DFT results

DFT-r2SCAN gives Ga<sub>2</sub>ZnAuCa in Imm2, orthorhombic a C11 of 110 GPa, a C12 of 37.6 GPa, a C13 of 66.9 GPa, a C22 of 114 GPa, a C23 of 67.1 GPa and a C33 of 119 GPa.

DFT-r2SCAN predicts that Ca<sub>4</sub>CN<sub>4</sub> in Pnma, orthorhombic has a C11 of 160 GPa, a C12 of 35.7 GPa, a C13 of 57.7 GPa, a C22 of 148 GPa, a C23 of 43.2 GPa and a C33 of 84.7 GPa.

DFT-r2SCAN gives Al<sub>4</sub>NiBa in Pmma, orthorhombic a C44 of 44.8 GPa, a C55 of 32.1 GPa and a C66 of 71.2 GPa.

DFT-r2SCAN predicts that AlRh<sub>3</sub>Mg<sub>2</sub> in Cmmm, orthorhombic has a C44 of 90.5 GPa, a C55 of 88.2 GPa and a C66 of 73.9 GPa.